Computed values

GGA-PBE run on LaRu4B4 (P42/n) finished: volume of the unit cell = 230.4 Å³, number of atoms in the cell = 18
PET-MAD-S 1.6 (machine-learned potential) run on α-quartz SiO2 (P3221) finished: volume of the unit cell = 113.8 Å³, number of atoms in the cell = 9
vdW-DF3-opt2 run on GaAsS4 (I-4) (remark: doubtful: it relaxed to a cell whose proportions differ from the given one's by over 8%) finished: volume of the unit cell = 276.4 Å³, number of atoms in the cell = 12
SevenNet-l3i5 (machine-learned potential) run on epsilon-AuSn2 finished: volume of the unit cell (Z = 8) = 616.0 Å³
GGA-PBEsol run on CoNiAgAl (Pmm2) finished: volume of the unit cell (4 atoms) = 50.85 Å³, volume per atom = 12.71 Å³
PW91 run on NiInSi (I4mm) finished: volume of the unit cell = 99.59 Å³, number of atoms in the cell = 6, volume per atom = 16.60 Å³
GGA-PBE run on CaZn2N2 (P-3m1) finished: volume of the unit cell = 63.05 Å³, number of atoms in the cell = 5
GGA-PBEsol run on Cu2LaSbO2SSe (Imm2) finished: volume of the unit cell = 516.9 Å³, number of formula units Z = 4